Task: estimate the PBEsol result for KZn₂F₅ (Immm).
Answer: unit cell volume (16 atoms) 190.7 Å³

Q: What does PET-OMAD-S (machine-learned potential) give for HfSnSe (P4/nmm)?
A: The unit cell volume (Z = 2) is 126.4 Å³ and the volume per atom is 21.07 Å³.

Task: estimate the r²SCAN result for HfPt2 (I4/mmm).
Answer: unit cell volume 103.0 Å³, number of atoms in the cell 6 and volume per atom 17.17 Å³

Q: What does r²SCAN give for MgZn₂O₃ (C222₁)?
A: The unit cell volume is 283.2 Å³ and the number of formula units Z is 4.

Q: What does HSE06 give for CsIrTe₂ (P6₃/mmc)?
A: The unit cell volume is 244.8 Å³ and the number of formula units Z is 2.

Q: What does PET-OMAD-S (machine-learned potential) give for Al₃As₂Sb (Imm2)?
A: The unit cell volume (Z = 2) is 297.8 Å³.

Q: What does r²SCAN give for VCrNiIr (Pmmm)?
A: The unit cell volume is 50.44 Å³ and the number of formula units Z is 1.

Q: What does r2SCAN+U give for AlV₃O₉ (C2/c)?
A: The unit cell volume (52 atoms) is 756.6 Å³.

Q: What does r²SCAN give for Ba3Pd4Zn2 (C2/m)?
A: The unit cell volume (18 atoms) is 466.2 Å³.

Task: estimate the r²SCAN result for Mg₅ZnSn₆Sb₁₂ (P1).
Answer: unit cell volume (24 atoms) 821.3 Å³

Q: What does rev-vdW-DF2 give for SnGeSeS (Pc)?
A: The unit cell volume is 387.3 Å³ and the number of formula units Z is 4.

Task: estimate the PBE result for Na₂LiClBr₂ (P3m1).
Answer: unit cell volume 143.0 Å³ and number of formula units Z 1